Simulation summary

compound & space group & system & method & remark & transition level above valence band (+1/0) [eV] & transition level below conduction band (+1/0) [eV] \\
\hline
O4 Ti1 Zr1 & P2/c & F substitutional on O, 4g (0.24, 0.08, 0.59) & HSE06 & further charges may be stable & 3.84 & 0.90 \\